Ca3Ta2O3S4 (space group P6_3) was studied in OFR2, where its unit cell volume (24 atoms) equals 436.4 Å³.

Within DFT-r2SCAN, InAsF6 (space group R-3) is found to have a unit cell volume (hexagonal axes, Z = 3) of 363.1 Å³.

Within DFT-r2SCAN, Pd2MnGe (space group P6_3/mmc) is found to have a conventional cell volume (8 atoms) of 128.4 Å³ and a volume per atom of 16.05 Å³.

Zr6MnNi (space group I4/mmm) was studied in DFT-PBEsol, where its unit cell volume equals 301.5 Å³ and its number of atoms in the cell equals 16.